lithium borocarbide (LiBC) (P-6m2); PET-OMAD-S (machine-learned potential); volume of the unit cell (3 atoms): 22.55 Å³
RhTi3 (Pm-3m); PBEsol; volume of the unit cell (Z = 1): 61.98 Å³; volume per atom: 15.50 Å³
Cu2TlTe2 (I4/mmm); r2SCAN+rVV10; volume of the unit cell: 242.6 Å³; number of formula units Z: 2
LiAgAl2Se4 (I-4); HSEsol; volume of the unit cell: 372.7 Å³; number of formula units Z: 2
manganic fluoride (MnF3) (Pm-3m); SevenNet-l3i5 (machine-learned potential); volume of the unit cell (4 atoms): 59.27 Å³; volume per atom: 14.82 Å³
Cu6Ni7Ge2 (Fd-3m); PBE; volume of the unit cell: 1446 Å³; number of formula units Z: 8
Ga6N3AsP2 (P31m); PET-OMat-S (machine-learned potential); volume of the unit cell: 198.3 Å³; number of atoms in the cell: 12
Sc2MgTe4 (Fd-3m); r2SCAN+rVV10; volume of the unit cell: 1752 Å³; number of formula units Z: 8
M'-gadolinium orthotantalate; r2SCAN; volume of the unit cell (Z = 2): 151.6 Å³
antimony sesquioxide (Sb2O3) (P2_1/c); LDA; volume of the unit cell: 302.5 Å³; number of atoms in the cell: 20; volume per atom: 15.12 Å³
Al5YN6 (P3m1); PET-OMat-S+D3(BJ) (machine-learned potential); volume of the unit cell: 137.9 Å³; number of formula units Z: 1; volume per atom: 11.49 Å³
NbTi2CN2 (I4/mmm); r2SCAN; volume of the unit cell: 121.7 Å³; number of atoms in the cell: 12
AlCu3Co2Ni6 (Immm); PBEsol; volume of the unit cell (Z = 2): 259.1 Å³
ZnAuAg2Ba (I4mm); r2SCAN; volume of the unit cell (10 atoms): 235.4 Å³
Ag3Zn2Mg3 (P-62m); r2SCAN; volume of the unit cell (8 atoms): 141.7 Å³
MgPtO3 (R3c); r2SCAN; volume of the unit cell (hexagonal axes, 30 atoms): 315.0 Å³